First-principles data

With DFT-r2SCAN, we obtain for Sr₂PtCuN (P4/mmm) an imaginary part of the dielectric constant due to interband transitions at 3 eV of 13 and an imaginary part of the dielectric constant due to interband transitions at 5 eV of 3.8.
Calculations on NdMg₂FeO₆ (Pc) with DFT-r2SCAN yield a D_calc of 5.44 g cm⁻³ and a ΔE vs. competing phases of 36 meV/atom.
With DFT-r2SCAN, we obtain for SrSiTeO₆ (P312) a formation energy from the elements of -2.31 eV atom⁻¹.
Calculations on V₂O₂F₃ (P1̄) with r²SCAN+U yield an elastic constant C45 of -0.3 GPa, an elastic constant C46 of -5.5 GPa and an elastic constant C56 of 2.2 GPa.
With r²SCAN+rVV10, we obtain for C₅H₁₂N₂O (P2₁/c) an energy above the hull (EAH) of 52 meV/atom, an E_coh per atom of 4.27 eV atom⁻¹ and a D_calc of 1.24 g cm⁻³.
Calculations on a PtGa₂/AlN(0001̄) stack with DFT-r2SCAN yield a γ_int of 1.94 J m⁻².
Calculations on YScGaN₃ (Imm2) with r²SCAN+rVV10 yield a directionally averaged hole effective mass (harmonic mean) of 0.495 m₀.
Calculations on LiNO₂·H₂O (P2₁/c) with r²SCAN+rVV10 and r²SCAN yield an electron Fröhlich parameter α_e of 9.35, a Fröhlich coupling constant α for holes of 9.39 and a mean energy of the longitudinal polar phonons of 71 meV.